Task: estimate the r²SCAN result for the (101) surface of Cu2ZnSiTe2Se2 (space group C2) (remark: on (101), next to Se and Si).
Answer: H2 dissociation barrier starting from the gas-phase molecule at the r2SCAN level 0.93 eV, transition-state energy E_TS for dissociative adsorption of H2 (r²SCAN) 0.93 eV and r2SCAN energy of H2 fragments coadsorbed on neighboring sites -0.22 eV

Q: What does r²SCAN give for a (001)-oriented Co2Si2Th surface (space group No. 139) (remark: on the Th side of (001), next to Th)?
A: The H2 dissociation barrier starting from the gas-phase molecule at the r2SCAN level is 0.09 eV, the energy barrier for H2 dissociation from the molecularly adsorbed state (r²SCAN) is 0.21 eV and the transition-state energy E_TS for dissociative adsorption of H2 (r²SCAN) is 0.09 eV.